DFT results

[r2SCAN meta-GGA] YAlO2S (P4mm), at 600 K: lattice contribution to the thermal conductivity = 11 W m⁻¹ K⁻¹, isotopically pure lattice thermal conductivity = 11 W m⁻¹ K⁻¹, lattice thermal conductivity at a crystallite size of 100 nm = 7.4 W m⁻¹ K⁻¹, phonon thermal diffusivity = 4.1 mm²/s, isochoric heat capacity per unit volume = 2.64 MJ/(m³ K), heat-capacity-weighted anharmonic phonon linewidth as a percentage of frequency = 2.4
[r2SCAN meta-GGA] Zn2SiSe4 (I-42m), at 300 K: lattice contribution to the thermal conductivity = 7.5 W m⁻¹ K⁻¹, isotopically pure lattice thermal conductivity = 7.7 W m⁻¹ K⁻¹, lattice thermal conductivity at a crystallite size of 100 nm = 3.7 W m⁻¹ K⁻¹, phonon thermal diffusivity = 4.7 mm²/s, isochoric heat capacity per unit volume = 1.59 MJ/(m³ K), heat-capacity-weighted anharmonic phonon linewidth as a percentage of frequency = 1.0
[r2SCAN+rVV10] Sr2AlGeP (P21/m), at 600 K: κ_lat (a axis) = 0.92 W m⁻¹ K⁻¹, lattice thermal conductivity along the b axis = 2.1 W m⁻¹ K⁻¹, κ_lat (c axis) = 0.80 W m⁻¹ K⁻¹
[r2SCAN meta-GGA] GeSiON2 (P21), at 600 K: κ_lat (a axis) = 18 W m⁻¹ K⁻¹, lattice thermal conductivity along the b axis = 23 W m⁻¹ K⁻¹, κ_lat (c axis) = 17 W m⁻¹ K⁻¹
[r2SCAN meta-GGA] CaZn2WN4 (Pmn21), at 600 K: κ_lat (a axis) = 6.0 W m⁻¹ K⁻¹, lattice thermal conductivity along the b axis = 3.8 W m⁻¹ K⁻¹, κ_lat (c axis) = 4.9 W m⁻¹ K⁻¹
[r2SCAN+rVV10] ordered Zr0.5Ti0.5S3 (Pm), at 600 K: κ_lat (a axis) = 3.0 W m⁻¹ K⁻¹, lattice thermal conductivity along the b axis = 5.4 W m⁻¹ K⁻¹, κ_lat (c axis) = 0.78 W m⁻¹ K⁻¹
[r2SCAN meta-GGA] LuAlO3 perovskite, at 300 K: lattice contribution to the thermal conductivity = 11 W m⁻¹ K⁻¹, isotopically pure lattice thermal conductivity = 11 W m⁻¹ K⁻¹, lattice thermal conductivity at a crystallite size of 100 nm = 6.2 W m⁻¹ K⁻¹, phonon thermal diffusivity = 3.7 mm²/s, isochoric heat capacity per unit volume = 3.02 MJ/(m³ K), heat-capacity-weighted anharmonic phonon linewidth as a percentage of frequency = 1.4; vs measured: thermal conductivity = 11 W/(m K) (perovskite, single crystal, 298 K, undoped, approximate average of literature data)
[r2SCAN+U] Sr3Ni2O6 (R-3c), at 300 K: κ_lat (a axis) = 4.7 W m⁻¹ K⁻¹, lattice thermal conductivity along the b axis = 4.7 W m⁻¹ K⁻¹, κ_lat (c axis) = 5.5 W m⁻¹ K⁻¹
[r2SCAN+rVV10] Rb2HgSnTe4 (I-42m), at 300 K: lattice contribution to the thermal conductivity = 0.68 W m⁻¹ K⁻¹, isotopically pure lattice thermal conductivity = 0.68 W m⁻¹ K⁻¹, lattice thermal conductivity at a crystallite size of 100 nm = 0.53 W m⁻¹ K⁻¹, phonon thermal diffusivity = 0.59 mm²/s, isochoric heat capacity per unit volume = 1.14 MJ/(m³ K), heat-capacity-weighted anharmonic phonon linewidth as a percentage of frequency = 3.7
[r2SCAN meta-GGA] Hf(SO4)2 (Pnma), at 300 K: κ_lat (c axis) = 1.1 W m⁻¹ K⁻¹
[r2SCAN meta-GGA] PtGaTaO6 (P42nm), at 300 K: κ_lat (a axis) = 14 W m⁻¹ K⁻¹, lattice thermal conductivity along the b axis = 14 W m⁻¹ K⁻¹, κ_lat (c axis) = 15 W m⁻¹ K⁻¹
[r2SCAN+rVV10] Y2Te3 (C2/m), at 600 K: κ_lat (a axis) = 1.8 W m⁻¹ K⁻¹, lattice thermal conductivity along the b axis = 1.6 W m⁻¹ K⁻¹, κ_lat (c axis) = 1.5 W m⁻¹ K⁻¹
[r2SCAN+rVV10] Sr4SbNTe (Cmcm), at 300 K: κ_lat (a axis) = 2.4 W m⁻¹ K⁻¹, lattice thermal conductivity along the b axis = 1.3 W m⁻¹ K⁻¹, κ_lat (c axis) = 2.4 W m⁻¹ K⁻¹
[r2SCAN meta-GGA] SrAl12O19 (P63mc), at 600 K: κ_lat (a axis) = 4.5 W m⁻¹ K⁻¹, lattice thermal conductivity along the b axis = 4.5 W m⁻¹ K⁻¹, κ_lat (c axis) = 3.1 W m⁻¹ K⁻¹
[r2SCAN meta-GGA] ZnTaO3F (P-1), at 300 K: κ_lat (a axis) = 3.7 W m⁻¹ K⁻¹, lattice thermal conductivity along the b axis = 2.1 W m⁻¹ K⁻¹, κ_lat (c axis) = 3.3 W m⁻¹ K⁻¹
[r2SCAN+rVV10] K2SiAs2 (Ibam), at 300 K: κ_lat (a axis) = 1.3 W m⁻¹ K⁻¹, lattice thermal conductivity along the b axis = 0.98 W m⁻¹ K⁻¹, κ_lat (c axis) = 3.0 W m⁻¹ K⁻¹
[r2SCAN+rVV10] TaO2I (Cmcm), at 300 K: κ_lat (a axis) = 20 W m⁻¹ K⁻¹, lattice thermal conductivity along the b axis = 1.3 W m⁻¹ K⁻¹, κ_lat (c axis) = 16 W m⁻¹ K⁻¹
[r2SCAN+rVV10] ZnIn2Se2S2 (C2), at 300 K: lattice contribution to the thermal conductivity = 6.1 W m⁻¹ K⁻¹, isotopically pure lattice thermal conductivity = 6.2 W m⁻¹ K⁻¹, lattice thermal conductivity at a crystallite size of 100 nm = 3.2 W m⁻¹ K⁻¹, phonon thermal diffusivity = 4.0 mm²/s, isochoric heat capacity per unit volume = 1.53 MJ/(m³ K), heat-capacity-weighted anharmonic phonon linewidth as a percentage of frequency = 1.3
[r2SCAN+U] Sr3FeScO6 (R-3c), at 300 K: lattice contribution to the thermal conductivity = 6.0 W m⁻¹ K⁻¹, isotopically pure lattice thermal conductivity = 6.0 W m⁻¹ K⁻¹, lattice thermal conductivity at a crystallite size of 100 nm = 4.7 W m⁻¹ K⁻¹, phonon thermal diffusivity = 2.4 mm²/s, isochoric heat capacity per unit volume = 2.52 MJ/(m³ K), heat-capacity-weighted anharmonic phonon linewidth as a percentage of frequency = 2.5
[r2SCAN meta-GGA] LaSc3S6 (P21/m), at 600 K: lattice contribution to the thermal conductivity = 1.7 W m⁻¹ K⁻¹, isotopically pure lattice thermal conductivity = 1.7 W m⁻¹ K⁻¹, lattice thermal conductivity at a crystallite size of 100 nm = 1.4 W m⁻¹ K⁻¹, phonon thermal diffusivity = 0.87 mm²/s, isochoric heat capacity per unit volume = 1.91 MJ/(m³ K), heat-capacity-weighted anharmonic phonon linewidth as a percentage of frequency = 3.6
[r2SCAN meta-GGA] Mg2ZnSeS2 (Cmc21), at 300 K: lattice contribution to the thermal conductivity = 11 W m⁻¹ K⁻¹, isotopically pure lattice thermal conductivity = 12 W m⁻¹ K⁻¹, lattice thermal conductivity at a crystallite size of 100 nm = 5.5 W m⁻¹ K⁻¹, phonon thermal diffusivity = 7.0 mm²/s, isochoric heat capacity per unit volume = 1.64 MJ/(m³ K), heat-capacity-weighted anharmonic phonon linewidth as a percentage of frequency = 0.99
[r2SCAN meta-GGA] Ca3GaN3 (Cmcm), at 300 K: κ_lat (a axis) = 5.1 W m⁻¹ K⁻¹, lattice thermal conductivity along the b axis = 5.1 W m⁻¹ K⁻¹, κ_lat (c axis) = 6.2 W m⁻¹ K⁻¹
[r2SCAN+rVV10] BiAuO3 (Pnma), at 600 K: κ_lat (a axis) = 1.2 W m⁻¹ K⁻¹, lattice thermal conductivity along the b axis = 4.7 W m⁻¹ K⁻¹, κ_lat (c axis) = 3.6 W m⁻¹ K⁻¹
[r2SCAN meta-GGA] TiSnGeO6 (P-31c), at 300 K: κ_lat (a axis) = 15 W m⁻¹ K⁻¹, lattice thermal conductivity along the b axis = 15 W m⁻¹ K⁻¹, κ_lat (c axis) = 17 W m⁻¹ K⁻¹